Sc<sub>3</sub>Zr<sub>6</sub>C<sub>8</sub> (space group R3, No. 146); r2SCAN meta-GGA; net magnetic moment 0.1 μB per atom
La<sub>2</sub>NbIr<sub>4</sub>Si<sub>3</sub> (space group P-4m2, No. 115); r2SCAN meta-GGA; net magnetic moment 0.0 μB per atom
Ca<sub>3</sub>Mn<sub>2</sub>V<sub>3</sub>O<sub>12</sub> (space group Ia-3d, No. 230); r2SCAN+U; net magnetic moment 0.6 μB per atom
elpasolite Cs<sub>2</sub>NaEuF<sub>6</sub>; r2SCAN meta-GGA; net magnetic moment 0.6 μB per atom
PtZn<sub>3</sub>, thin film exposing the (100) face, ~8 Å thick, outermost Pt replaced by Co; HISS (remark: doubtful); net magnetic moment 0.3 μB per atom
Cr<sub>5</sub>In<sub>3</sub>Si<sub>2</sub> (space group P-1, No. 2); r2SCAN meta-GGA; net magnetic moment 0.0 μB per atom
cubic perovskite BaVO<sub>3</sub>, -3% uniaxial strain parallel to [111]; DFT-LDA (remark: doubtful); net magnetic moment 0.0 μB per atom
NiPSe (space group P2<sub>1</sub>/c, No. 14); r2SCAN meta-GGA; net magnetic moment 0.0 μB per atom
CoV (space group Pm-3m, No. 221), +1% uniaxial strain parallel to [110]; DFT (PBEsol); net magnetic moment 0.9 μB per atom
Mn14FeCo (space group P4/mmm); DFT (PBEsol); net magnetic moment 0.0 μB per atom
CrFeSi2 (space group Fm-3m); OFR2; net magnetic moment 0.4 μB per atom
Ga<sub>2</sub>VBr<sub>2</sub>Cl<sub>6</sub> (space group P-3, No. 147); r2SCAN+U+rVV10; net magnetic moment 0.0 μB per atom
MnFe8 (space group I4/mmm); r2SCAN meta-GGA; net magnetic moment 1.9 μB per atom
HfFe<sub>4</sub>P<sub>2</sub> (space group P4<sub>2</sub>/mnm, No. 136); r2SCAN meta-GGA; net magnetic moment 1.3 μB per atom
CsVSe2 (space group C2/c), (001) surface, 10.6 Å film; r2SCAN meta-GGA; net magnetic moment 0.5 μB per atom
Fr2CuF5 (space group P4/mmm); mBEEF; net magnetic moment 0.2 μB per atom
K<sub>3</sub>UV<sub>2</sub>Se<sub>6</sub> (space group C2/m, No. 12); r2SCAN+rVV10; net magnetic moment 0.6 μB per atom
Cs<sub>2</sub>KAsF<sub>6</sub> (space group Fm-3m, No. 225); r2SCAN meta-GGA; net magnetic moment 0.0 μB per atom
Li<sub>4</sub>FeGeO<sub>6</sub> (space group C2, No. 5); r2SCAN+U; net magnetic moment 0.0 μB per atom
HfO(CO<sub>3</sub>) (space group P-6m2, No. 187); r2SCAN+rVV10; net magnetic moment 0.0 μB per atom
Sc<sub>3</sub>TiMnP<sub>5</sub> (space group P6<sub>3</sub>/mmc, No. 194); r2SCAN+rVV10 (remark: the magnetic order is undecided); net magnetic moment 0.0 μB per atom
CaRh (space group Cmcm, No. 63); r2SCAN meta-GGA (remark: the magnetic order is undecided); net magnetic moment 0.0 μB per atom
Cr<sub>3</sub>GeC<sub>2</sub> (space group P6<sub>3</sub>/mmc, No. 194); r2SCAN meta-GGA; net magnetic moment 0.3 μB per atom
NbCr<sub>3</sub>C<sub>4</sub> (space group Pm-3m, No. 221); r2SCAN meta-GGA; net magnetic moment 0.8 μB per atom